Ti₁₋ₓHfₓ (x = 0.5) in P6₃/mmc, No. 194, random-alloy phase
functional: r2SCAN
average Ti–Ti nearest-neighbor distance: 3.01 Å
average Ti–Hf nearest-neighbor distance: 3.04 Å
average Hf–Hf nearest-neighbor distance: 3.08 Å

Pt3In0.5Zr0.5 in Pm-3m, random alloy
functional: r2SCAN
average Pt–In nearest-neighbor distance: 2.85 Å
average Pt–Zr nearest-neighbor distance: 2.83 Å